DFT results

Task: estimate the r²SCAN+U result for AcFeTeO6 [P-31c].
Answer: me* in the ab plane 4.6 m_e

Q: What does r²SCAN give for CsBa2Ni2H11 [I4/mmm]?
A: The me* in the ab plane is 0.85 m_e and the electron mass parallel to the c-axis is 0.17 m_e.

Task: estimate the r²SCAN+rVV10 result for CsIn2Sn2Cl7 [Imm2].
Answer: conduction-band effective mass along b 1.0 m_e, electron mass parallel to the c-axis 1.4 m_e and electron effective mass me* along the a direction 1.8 m_e

Task: estimate the r²SCAN+rVV10 result for CsCa2Cl5 [Immm].
Answer: electron effective mass me* along the a direction 0.56 m_e, electron mass parallel to the c-axis 0.91 m_e and conduction-band effective mass along b 1.1 m_e

Task: estimate the r²SCAN result for KSrScSi2O7 [P21/c].
Answer: conduction-band effective mass along b 2.8 m_e, CB effective mass me* at 12° from the a* direction 3.2 m_e and me* at 12° from c 3.5 m_e

Q: What does r²SCAN+rVV10 give for C17H16Br2N2 [P21]?
A: The CB effective mass me* at 8° from the a* direction is 1.6 m_e, the conduction-band effective mass along b is 3.9 m_e and the me* at 8° from c is 6.0 m_e.

Q: What does r²SCAN+rVV10 give for C11H9Cl2N3O [P-1]?
A: The conduction-band effective mass at 7° to the b direction is 2.6 m_e and the electron effective mass along a direction 8° from [100] is 17 m_e.

Q: What does r²SCAN+rVV10 give for C5H14AsF3O2P2 [P-1]?
A: The effective electron mass at 16° to the [011] direction is 1.8 m_e, the effective electron mass at 13° to the [01−1] direction is 1.9 m_e and the CB effective mass me* at 16° from the a* direction is 7.1 m_e.

Task: estimate the r²SCAN result for KFeRhSe3 [P-1].
Answer: effective electron mass at 3° to the [1−1−1] direction 0.85 m_e, CB effective mass me* at 24° from the a* direction 1.8 m_e and effective electron mass at 9° to the [01−1] direction 26 m_e

Q: What does r²SCAN+rVV10 give for CaAu2Br8 [I422]?
A: The me* in the ab plane is 0.66 m_e and the electron mass parallel to the c-axis is 0.34 m_e.

Q: What does r²SCAN+rVV10 give for SbClF3 [Pm]?
A: The conduction-band effective mass along b is 0.53 m_e, the effective electron mass at 23° to the [101] direction is 0.75 m_e and the effective electron mass at 14° to the [10−1] direction is 4.4 m_e.

Task: estimate the r²SCAN+rVV10 result for RbSrYCl6 [P-31c].
Answer: me* in the ab plane 4.8 m_e and electron mass parallel to the c-axis 22 m_e